Formula & Method & Shortest nearest-neighbour distance across the interface [Å] & Interfacial dipole shift [eV] \\
\hline
PtGe(101) [Pnma] on a MnTe(0001) [P6_3/mmc] substrate & r2SCAN+rVV10 & 2.57 & -0.0249 \\
Fe2B(101) [I4/mcm] on a Rb2HgO2(001) [I4/mmm] substrate & r2SCAN+rVV10 & 1.70 & 2.44 \\
Pt(100) [Fm-3m] on a BiCuS2(001) [Pnma] substrate, coincidence cell 2 & r2SCAN+rVV10 & 2.27 & 0.448 \\
Nb4O5(101) [P4_2/nmc] on a GeS2(001) [P2_1/c] substrate & r2SCAN+rVV10 & 2.32 & -1.80 \\
Fm-3m ZrN(100) on Fm-3m RbCl(100), fit 2 & r2SCAN+rVV10 & 3.08 & 0.895 \\
ScPt(110) [Pm-3m] on a Ca3PN(110) [Pm-3m] substrate & r2SCAN+rVV10 & 2.04 & 2.43 \\
Pt(100) [Fm-3m] on a CsF(100) [Fm-3m] substrate & r2SCAN+rVV10 & 2.15 & 2.98 \\
VIr3(100) [Pm-3m] on a MgIn2S4(100) [Fd-3m] substrate & r2SCAN+rVV10 & 2.33 & 0.117 \\